DFT results

- monoclinic zirconia in P21/c, Si_Zr-Mg_Zr complex: DFT-HSE06 (remark: the host may rearrange around Mg_Zr–Si_Zr(0)) pair binding energy (Mg_Zr^{0} + Si_Zr^{0} ⇌ (Mg_Zr–Si_Zr)^{0}, positive means attraction) 1.02 eV